DFT results

With r²SCAN with HSE06 band edges, we obtain for sarabauite (CaSb<sub>10</sub>O<sub>10</sub>S<sub>6</sub>) (remark: The perfect crystal gains by a distortion that a defect or a carrier set off in another calculation, so it is probably unstable at 0 K, and these numbers are for the undistorted form) a depth of the n-type pinning level below E<sub>C</sub> of 0.76 eV.
With DFT-PBEsol, we obtain for Cd<sub>6</sub>Se<sub>2</sub>TeS<sub>3</sub> in P1 a min. optical phonon freq. at Γ (imag. as negative) of 35.36 cm⁻¹.